Simulation summary

Sr4Ca3Nb8O24 (Pm) by r²SCAN → cell volume (Z = 1) 503.9 Å³
cubic Co4MnSe8 (No. 216) by r²SCAN → cell volume (Z = 4) 1008 Å³
monoclinic ZnN6 (No. 5) by PET-OMat-S (machine-learned potential) → cell volume 432.2 Å³, number of atoms in the cell 28
orthorhombic TiMo3C3 (No. 51) by r²SCAN → cell volume (14 atoms) 156.2 Å³
HfTiSi4 (C2/m) by LDA → cell volume 352.5 Å³, number of atoms in the cell 24
hexagonal scandium phosphide (ScP) (No. 194) by revTPSS → cell volume (4 atoms) 76.97 Å³, volume per atom 19.24 Å³
orthorhombic CsPSSe2 (No. 71) by r²SCAN → cell volume (Z = 4) 681.2 Å³
rhombohedral Bi2AlGaO6 (No. 146) by MACE-MPA-0 (machine-learned potential) → cell volume (hexagonal axes) 363.1 Å³, number of formula units Z 3
Hf2TaC3 (P-3m1) by LDA → cell volume 69.24 Å³, number of atoms in the cell 6
tetragonal CClN (No. 129) by HSE06+D3 → cell volume 134.5 Å³, number of formula units Z 2
orthorhombic Mg5CuAu6 (No. 71) by r²SCAN → cell volume 406.1 Å³, number of atoms in the cell 24
TiHfC2 (P4/mmm) by PET-OMAD-S (machine-learned potential) → cell volume 44.71 Å³, number of formula units Z 1
triclinic C18H10Cl2O2S2 (No. 2) by rVV10 → cell volume (Z = 1) 372.2 Å³
trigonal ZrVS3Te (No. 156) by vdW-DF2 → cell volume 148.9 Å³, number of formula units Z 1, volume per atom 24.82 Å³
monoclinic CsK2TlF4 (No. 8) by GGA-PBEsol → cell volume 350.5 Å³, number of atoms in the cell 16
Au2AlSn (P-6m2) by revPBE → cell volume (4 atoms) 87.49 Å³, volume per atom 21.87 Å³